Simulation summary

crystal  space group  functional  magnetic moment [μ_B/atom]
MnSnO$_3$  R3c  r2SCAN+U  0.00
Ti$_4$B$_2$S$_3$  P$\bar{6}$m2  r²SCAN  0.00
Na$_3$Rh$_2$VSe$_6$  C2/m  r²SCAN  0.17
ScTiZn$_2$  Fm$\bar{3}$m  r²SCAN  0.00